DFT results

* BaSrGa2Si2(01-12) slab [P-3m1, #164], terminated by Ga over Si: DFT (r2SCAN) tensile surface stress averaged over directions 0.6 N/m
* nickel(001) on top of spinel-type magnesium aluminate (001): r2SCAN+rVV10 (remark: this method failed a lab check: a work of adhesion's change between two substrates) work of separation 1.16 J/m², work of adhesion (at most twice the metal's surface energy) 1.16 J/m², contact angle 127 degrees
* CaZnSi2O6 clinopyroxene, nitrogen atom occupying an oxygen lattice site (NO), 8f site at (0.15, 0.02, 0.01), most favorable growth conditions for the defect: r2SCAN with HSE06 band edges formation energy with Fermi level at valence band top (charge +1) 2.31 eV, formation energy with Fermi level at valence band top (charge 0) 2.71 eV, formation energy with Fermi level at valence band top (charge -1) 4.58 eV
* vacancy-ordered double perovskite Cs2TeCl6 [Fm-3m], holes: HSE06 + SOC Seebeck coefficient at 600 K (doping 1e+18 per cm³) 756 μV/K, Seebeck coefficient at 600 K (doping 1e+19 per cm³) 557 μV/K, Seebeck coefficient at 600 K (doping 1e+20 per cm³) 358 μV/K, Seebeck coefficient at 600 K (doping 1e+21 per cm³) 154 μV/K